Computed values

DFT-r2SCAN gives hexagonal Al₃Ge₂La₃Mn [P-62m, No. 189] a hull distance of 35 meV atom⁻¹, a cohesive energy (E_coh) of 4.39 eV per atom, a density of states at the Fermi level of 0.43 per eV per atom, a band value of the electronic specific heat coefficient of 9.18 mJ/(mol K²) and a crystallographic density Dx of 5.65 g/cc.

DFT-r2SCAN gives tetragonal AgCa₂In₅Pd₂ [P4/mbm, No. 127] a hull distance of 78 meV atom⁻¹, a cohesive energy (E_coh) of 3.24 eV per atom, a density of states at the Fermi level of 0.42 per eV per atom, a band value of the electronic specific heat coefficient of 10.0 mJ/(mol K²) and a crystallographic density Dx of 7.23 g/cc.